First-principles data

* CaAl2TiO6 (R3, No. 146): DFT-PBEsol unit-cell volume (hexagonal axes, Z = 3) 294.8 Å³
* Lu4Ti3O12 (R-3, No. 148): DFT-r2SCAN unit cell volume (hexagonal axes, 57 atoms) 634.6 Å³, volume per atom 11.13 Å³
* Ni3N2 (R-3c, No. 167): DFT-r2SCAN unit cell volume (hexagonal axes, 30 atoms) 278.6 Å³
* TiV3C2N2 (I4/mmm): DFT-r2SCAN unit cell volume 143.7 Å³, number of atoms in the cell 16
* Ge7Si (P-43m, No. 215): r²SCANh cell volume V 178.0 Å³, number of atoms in the cell 8
* B2 TiRh (Pm-3m): DFT-PBEsol volume of the conventional unit cell 28.92 Å³, number of atoms in the cell 2
* Hf3WC4 (Pm-3m, No. 221): DFT-PBE cell volume (8 atoms) 95.13 Å³
* Zr5RhZn4 (P4/mmm): DFT-PBEsol unit-cell volume 177.2 Å³, number of atoms in the cell 10
* Ge11Si (Cm, No. 8): PET-OMAD-S (machine-learned potential) unit cell volume 540.4 Å³, number of formula units Z 2, volume per atom 22.52 Å³
* Zn2CdO3 (Cmc21, No. 36): B1WC unit-cell volume (24 atoms) 311.2 Å³
* SiGe (Pmma): DFT-r2SCAN unit cell volume (4 atoms) 85.33 Å³
* Li3ScNi2 (Fd-3m, No. 227): DFT-r2SCAN unit cell volume 1592 Å³, number of formula units Z 16
* WNbIr2Co4 (Amm2, No. 38): DFT-PBEsol conventional cell volume 200.6 Å³, number of formula units Z 2
* SrHgI2 (R-3m, No. 166): r²SCAN+rVV10 unit cell volume (hexagonal axes, Z = 3) 538.1 Å³
* Pb4SSe3 (Cmmm): DFT-r2SCAN cell volume 459.9 Å³, number of formula units Z 2, volume per atom 28.74 Å³
* GaH2F (P4/mmm, No. 123): DFT-PBE (remark: doubtful) cell volume 47.05 Å³, number of atoms in the cell 4, volume per atom 11.76 Å³